LiZnAsO4·H2O (Pna21, orthorhombic) by DFT-r2SCAN → vibrational Helmholtz free energy at 50 K 120 meV/atom, vibrational Helmholtz free energy at 100 K 119 meV/atom, vibrational Helmholtz free energy at 200 K 109 meV/atom, vibrational Helmholtz free energy at 298 K 94 meV/atom, vibrational Helmholtz free energy at 600 K 14 meV/atom, vibrational Helmholtz free energy at 1000 K -140 meV/atom
TiAg2BaO4 (I222, orthorhombic) by DFT-r2SCAN → vibrational Helmholtz free energy at 50 K 47 meV/atom, vibrational Helmholtz free energy at 100 K 43 meV/atom, vibrational Helmholtz free energy at 200 K 25 meV/atom, vibrational Helmholtz free energy at 600 K -126 meV/atom, vibrational Helmholtz free energy at 1000 K -346 meV/atom
MnCa5S6 (C2/m, monoclinic) by DFT-r2SCAN → vibrational Helmholtz free energy at 50 K 36 meV/atom, vibrational Helmholtz free energy at 100 K 34 meV/atom, vibrational Helmholtz free energy at 200 K 19 meV/atom, vibrational Helmholtz free energy at 298 K -7 meV/atom, vibrational Helmholtz free energy at 600 K -127 meV/atom, vibrational Helmholtz free energy at 1000 K -345 meV/atom
AlIn7P8 (F-43m, cubic) by r2SCAN+rVV10 → vibrational Helmholtz free energy at 50 K 40 meV/atom, vibrational Helmholtz free energy at 100 K 36 meV/atom, vibrational Helmholtz free energy at 200 K 19 meV/atom, vibrational Helmholtz free energy at 298 K -7 meV/atom, vibrational Helmholtz free energy at 600 K -130 meV/atom, vibrational Helmholtz free energy at 1000 K -352 meV/atom
HoNaGeO4 (Pnma, orthorhombic) by DFT-r2SCAN → vibrational Helmholtz free energy at 50 K 64 meV/atom, vibrational Helmholtz free energy at 100 K 62 meV/atom, vibrational Helmholtz free energy at 200 K 52 meV/atom, vibrational Helmholtz free energy at 298 K 34 meV/atom, vibrational Helmholtz free energy at 600 K -58 meV/atom, vibrational Helmholtz free energy at 1000 K -235 meV/atom
lutetium disilicate (P21/c, monoclinic) by DFT-r2SCAN → vibrational Helmholtz free energy at 50 K 83 meV/atom, vibrational Helmholtz free energy at 100 K 82 meV/atom, vibrational Helmholtz free energy at 200 K 73 meV/atom, vibrational Helmholtz free energy at 298 K 59 meV/atom, vibrational Helmholtz free energy at 600 K -20 meV/atom, vibrational Helmholtz free energy at 1000 K -176 meV/atom
thallium gallium ditelluride (I4/mcm, tetragonal) by r2SCAN+rVV10 → vibrational Helmholtz free energy at 50 K 15 meV/atom, vibrational Helmholtz free energy at 100 K 5 meV/atom, vibrational Helmholtz free energy at 200 K -30 meV/atom, vibrational Helmholtz free energy at 298 K -76 meV/atom, vibrational Helmholtz free energy at 600 K -263 meV/atom, vibrational Helmholtz free energy at 1000 K -571 meV/atom
Sr2InGaO5 (Cmc21) by DFT-r2SCAN → vibrational Helmholtz free energy at 50 K 55 meV/atom, vibrational Helmholtz free energy at 100 K 53 meV/atom, vibrational Helmholtz free energy at 200 K 42 meV/atom, vibrational Helmholtz free energy at 298 K 23 meV/atom, vibrational Helmholtz free energy at 600 K -75 meV/atom, vibrational Helmholtz free energy at 1000 K -261 meV/atom
BaCdAsF (P4/nmm) by DFT-r2SCAN → vibrational Helmholtz free energy at 50 K 24 meV/atom, vibrational Helmholtz free energy at 100 K 19 meV/atom, vibrational Helmholtz free energy at 200 K -5 meV/atom, vibrational Helmholtz free energy at 298 K -41 meV/atom, vibrational Helmholtz free energy at 600 K -193 meV/atom, vibrational Helmholtz free energy at 1000 K -455 meV/atom
scheelite-type NH4TcO4 by r2SCAN+rVV10 → vibrational Helmholtz free energy at 50 K 177 meV/atom, vibrational Helmholtz free energy at 100 K 175 meV/atom, vibrational Helmholtz free energy at 200 K 165 meV/atom, vibrational Helmholtz free energy at 298 K 150 meV/atom, vibrational Helmholtz free energy at 600 K 78 meV/atom, vibrational Helmholtz free energy at 1000 K -60 meV/atom
MnBa2TeSe2 (Pnma, orthorhombic) by r2SCAN+rVV10 → vibrational Helmholtz free energy at 50 K 20 meV/atom, vibrational Helmholtz free energy at 100 K 13 meV/atom, vibrational Helmholtz free energy at 200 K -15 meV/atom, vibrational Helmholtz free energy at 298 K -55 meV/atom, vibrational Helmholtz free energy at 600 K -221 meV/atom, vibrational Helmholtz free energy at 1000 K -500 meV/atom
B2 RuAl (Pm-3m) by DFT-r2SCAN → vibrational Helmholtz free energy at 50 K 44 meV/atom, vibrational Helmholtz free energy at 100 K 43 meV/atom, vibrational Helmholtz free energy at 200 K 31 meV/atom, vibrational Helmholtz free energy at 298 K 9 meV/atom, vibrational Helmholtz free energy at 600 K -97 meV/atom, vibrational Helmholtz free energy at 1000 K -296 meV/atom
Ga3Co (P42/mnm, tetragonal) by DFT-r2SCAN → vibrational Helmholtz free energy at 50 K 30 meV/atom, vibrational Helmholtz free energy at 100 K 26 meV/atom, vibrational Helmholtz free energy at 200 K 5 meV/atom, vibrational Helmholtz free energy at 298 K -26 meV/atom, vibrational Helmholtz free energy at 600 K -165 meV/atom, vibrational Helmholtz free energy at 1000 K -409 meV/atom
Ni4W (I4/m, tetragonal) by DFT-r2SCAN → vibrational Helmholtz free energy at 50 K 37 meV/atom, vibrational Helmholtz free energy at 100 K 34 meV/atom, vibrational Helmholtz free energy at 200 K 20 meV/atom, vibrational Helmholtz free energy at 298 K -4 meV/atom, vibrational Helmholtz free energy at 600 K -122 meV/atom, vibrational Helmholtz free energy at 1000 K -336 meV/atom
orthorhombic dimanganese boride (Fddd, orthorhombic) by DFT-r2SCAN → vibrational Helmholtz free energy at 50 K 65 meV/atom, vibrational Helmholtz free energy at 100 K 64 meV/atom, vibrational Helmholtz free energy at 200 K 57 meV/atom, vibrational Helmholtz free energy at 298 K 43 meV/atom, vibrational Helmholtz free energy at 600 K -37 meV/atom, vibrational Helmholtz free energy at 1000 K -199 meV/atom
Nb2La5O12 (C2/m, monoclinic) by DFT-r2SCAN → vibrational Helmholtz free energy at 50 K 55 meV/atom, vibrational Helmholtz free energy at 100 K 53 meV/atom, vibrational Helmholtz free energy at 200 K 42 meV/atom, vibrational Helmholtz free energy at 298 K 23 meV/atom, vibrational Helmholtz free energy at 600 K -74 meV/atom, vibrational Helmholtz free energy at 1000 K -261 meV/atom
LiNb3O8 (C2/c) by DFT-r2SCAN → vibrational Helmholtz free energy at 50 K 70 meV/atom, vibrational Helmholtz free energy at 100 K 69 meV/atom, vibrational Helmholtz free energy at 200 K 61 meV/atom, vibrational Helmholtz free energy at 298 K 46 meV/atom, vibrational Helmholtz free energy at 600 K -36 meV/atom, vibrational Helmholtz free energy at 1000 K -200 meV/atom
Pd4La3Ge4 (Immm, orthorhombic) by DFT-r2SCAN → vibrational Helmholtz free energy at 50 K 21 meV/atom, vibrational Helmholtz free energy at 100 K 15 meV/atom, vibrational Helmholtz free energy at 200 K -11 meV/atom, vibrational Helmholtz free energy at 298 K -49 meV/atom, vibrational Helmholtz free energy at 600 K -209 meV/atom, vibrational Helmholtz free energy at 1000 K -481 meV/atom
AlGeTe (R-3m, rhombohedral) by r2SCAN+rVV10 → vibrational Helmholtz free energy at 50 K 34 meV/atom, vibrational Helmholtz free energy at 100 K 30 meV/atom, vibrational Helmholtz free energy at 200 K 9 meV/atom, vibrational Helmholtz free energy at 298 K -21 meV/atom, vibrational Helmholtz free energy at 600 K -156 meV/atom, vibrational Helmholtz free energy at 1000 K -394 meV/atom
Y6WO12 (R-3) by DFT-r2SCAN → vibrational Helmholtz free energy at 50 K 62 meV/atom, vibrational Helmholtz free energy at 100 K 61 meV/atom, vibrational Helmholtz free energy at 200 K 52 meV/atom, vibrational Helmholtz free energy at 298 K 35 meV/atom, vibrational Helmholtz free energy at 600 K -54 meV/atom, vibrational Helmholtz free energy at 1000 K -227 meV/atom
Pd3FeBi2O8 (P-1, triclinic) by r2SCAN+U → vibrational Helmholtz free energy at 50 K 60 meV/atom, vibrational Helmholtz free energy at 100 K 57 meV/atom, vibrational Helmholtz free energy at 200 K 46 meV/atom, vibrational Helmholtz free energy at 298 K 27 meV/atom, vibrational Helmholtz free energy at 600 K -68 meV/atom, vibrational Helmholtz free energy at 1000 K -251 meV/atom
PtPdBaO6 (P312, trigonal) by DFT-r2SCAN → vibrational Helmholtz free energy at 50 K 65 meV/atom, vibrational Helmholtz free energy at 100 K 62 meV/atom, vibrational Helmholtz free energy at 200 K 51 meV/atom, vibrational Helmholtz free energy at 298 K 32 meV/atom, vibrational Helmholtz free energy at 600 K -61 meV/atom, vibrational Helmholtz free energy at 1000 K -240 meV/atom
YbCaH2Cl2 (P4mm, tetragonal) by DFT-r2SCAN → vibrational Helmholtz free energy at 50 K 78 meV/atom, vibrational Helmholtz free energy at 100 K 75 meV/atom, vibrational Helmholtz free energy at 200 K 61 meV/atom, vibrational Helmholtz free energy at 298 K 39 meV/atom, vibrational Helmholtz free energy at 600 K -61 meV/atom, vibrational Helmholtz free energy at 1000 K -245 meV/atom
Cu3NaF7 (C2/c, monoclinic) by DFT-r2SCAN → vibrational Helmholtz free energy at 50 K 48 meV/atom, vibrational Helmholtz free energy at 100 K 45 meV/atom, vibrational Helmholtz free energy at 200 K 31 meV/atom, vibrational Helmholtz free energy at 298 K 8 meV/atom, vibrational Helmholtz free energy at 600 K -101 meV/atom, vibrational Helmholtz free energy at 1000 K -304 meV/atom